Calculated properties

Within LDA, CdIrNiPb (F-43m) is found to have a unit cell volume (Z = 4) of 256.7 Å³ and a volume per atom of 16.04 Å³.

HgCd₂MgS₄ (Pm, No. 6) was studied in MS-PBEl, where its unit cell volume equals 203.2 Å³, its number of formula units Z equals 1 and its volume per atom equals 25.40 Å³.

TaRbB₂O₆ (Pmn2₁, No. 31) was studied in r²SCAN, where its unit cell volume (Z = 2) equals 279.6 Å³.

Within PET-OMat-S+D3(BJ) (machine-learned potential), β-GaN is found to have a unit cell volume of 92.11 Å³ and a number of formula units Z of 4.